Calculated properties

* InIrSc2 (Fm-3m): r2SCAN net magnetization 0.00 μB per atom